CB4Cl6O [R3m, rhombohedral], pressurized to 1.5 GPa; G0W0+BSE; binding energy of the lowest Q = 0 exciton: 2.063 eV; energy of the first bright exciton: 5.228 eV; index of refraction at 589 nm (excitons included): 1.771
Ba2AgSbO6 [I4/m, tetragonal], for T = 300 K; r2SCAN; median MFP of heat-carrying phonons: 9.0 nm; median group velocity of heat-carrying phonons: 2.5 km/s; median lifetime of heat-carrying phonons: 3.6 ps
Sr2Ta2O5N [P4/mmm, tetragonal]; r2SCAN; 5d orbital population per Ta atom (occupied states): 2.7; centroid of the occupied Ta 5d PDOS (E_F = 0): -6.21 eV; 2p orbital population per O atom (occupied states): 5.1; centroid of the occupied O 2p PDOS (E_F = 0): -6.28 eV; 2p orbital population per N atom (occupied states): 4.3; centroid of the occupied N 2p PDOS (E_F = 0): -4.37 eV
Hf2NbC2 [R-3m, rhombohedral]; HSE06; lowest q = 0 optical phonon frequency ν_opt (minus sign if imaginary): 49.24 cm-1